First-principles data

PBE run on HfZrO4 (P21) finished: unit cell volume = 142.2 Å³, number of atoms in the cell = 12, volume per atom = 11.85 Å³
PBEsol run on tetragonal Ga2PdRh2MnTi2 (P-4m2) finished: volume of the conventional unit cell (8 atoms) = 108.5 Å³
r2SCAN+rVV10 run on orthorhombic AlReB (Cmcm) finished: unit-cell volume = 133.1 Å³, number of formula units Z = 4
r²SCAN run on GaTaF6 (P-1) finished: volume of the conventional unit cell = 104.5 Å³, number of formula units Z = 1
PET-OMat-S (machine-learned potential) run on trigonal HgCdSSe (P3m1) finished: conventional cell volume = 113.8 Å³, number of atoms in the cell = 4
PET-MAD-S 1.6 (machine-learned potential) run on tetragonal AgSrTeF (P4/nmm) finished: unit cell volume = 182.6 Å³, number of formula units Z = 2
r2SCAN+U run on monoclinic CrMnF5 (C2/c) finished: volume of the conventional unit cell (28 atoms) = 362.0 Å³
r2SCANh run on AgAu3In4O8 (R-3m) finished: unit cell volume (hexagonal axes, Z = 3) = 702.4 Å³, volume per atom = 14.63 Å³
PET-MAD-S 1.6 (machine-learned potential) run on tetragonal InBaP (P4/nmm) finished: cell volume V = 200.4 Å³, number of atoms in the cell = 6, volume per atom = 33.40 Å³
r2SCAN+rVV10 run on trigonal Ta2CS2 (P321) finished: volume of the conventional unit cell = 1142 Å³, number of atoms in the cell = 70
PET-OMat-S+D3(BJ) (machine-learned potential) run on SnGe3O8 (Immm) finished: unit cell volume (24 atoms) = 247.4 Å³, volume per atom = 10.31 Å³
r²SCAN run on MgCd3Zn2Te5Se (Cm) finished: unit-cell volume (24 atoms) = 758.9 Å³
r²SCAN run on orthorhombic GaZnF5 (Immm) finished: unit cell volume = 175.0 Å³, number of atoms in the cell = 14
r²SCAN run on monoclinic Al2Cu2SeSTe2 (C2) finished: conventional cell volume = 376.1 Å³, number of formula units Z = 2, volume per atom = 23.51 Å³
r2SCAN+rVV10 run on tetragonal Ca2Rb2CsBr7 (I4/mmm) finished: unit cell volume = 893.0 Å³, number of atoms in the cell = 24
HSEsol run on CuAu-ordered GaInSb2 finished: unit cell volume = 123.7 Å³, number of formula units Z = 1
r2SCAN+rVV10 run on PdGeSe4 (P2/m) finished: cell volume = 135.4 Å³, number of formula units Z = 1, volume per atom = 22.56 Å³
HISS run on trigonal MoSrF6 (P312) finished: unit cell volume = 137.2 Å³, number of formula units Z = 1, volume per atom = 17.15 Å³
MACE-MPA-0 (machine-learned potential) run on tetragonal Hf2LaRbO6 (P4/mmm) finished: volume of the conventional unit cell = 141.7 Å³, number of atoms in the cell = 10
PBEsol run on hexagonal Cu2Ni7 (P-62m) finished: unit cell volume (Z = 1) = 95.90 Å³
r²SCAN run on orthorhombic Os3Ti2Si (Cmcm) finished: unit cell volume (24 atoms) = 333.4 Å³, volume per atom = 13.89 Å³
TM run on tetragonal PdLaGe2Si (I4mm) finished: cell volume V (10 atoms) = 189.9 Å³, volume per atom = 18.99 Å³
r²SCAN run on InGaAl2B2Sb6 (C2) finished: conventional cell volume = 629.1 Å³, number of atoms in the cell = 24
PET-OMat-S (machine-learned potential) run on Fe5Co2PdNi2 (P4/mmm) finished: cell volume V = 119.9 Å³, number of formula units Z = 1, volume per atom = 11.99 Å³
SevenNet-0 (machine-learned potential) run on monoclinic AuAg7 (C2/m) finished: conventional cell volume (Z = 2) = 289.4 Å³
PBE+D3(BJ) run on rhombohedral SnMgO3 (R32) finished: unit cell volume (hexagonal axes, 30 atoms) = 349.6 Å³
r²SCAN run on tetragonal In2Pd2Sr (P4/nmm) finished: cell volume V = 235.1 Å³, number of atoms in the cell = 10, volume per atom = 23.51 Å³
PBEsol run on orthorhombic Ag2Au6Ca3Sr (F222) finished: unit cell volume = 1088 Å³, number of atoms in the cell = 48
r²SCAN run on CrNi3 (P63/mmc) (remark: not the ground state) finished: volume of the conventional unit cell = 87.64 Å³, number of formula units Z = 2
LDA run on cubic Zn2ZrSc (Fm-3m) finished: unit cell volume (16 atoms) = 276.7 Å³
PET-OMat-S (machine-learned potential) run on monoclinic CuAgO2 (P21/c) finished: unit-cell volume = 96.78 Å³, number of atoms in the cell = 8, volume per atom = 12.10 Å³
HSE06 run on cubic HgMg3S4 (P-43m) finished: unit cell volume = 187.4 Å³, number of formula units Z = 1, volume per atom = 23.43 Å³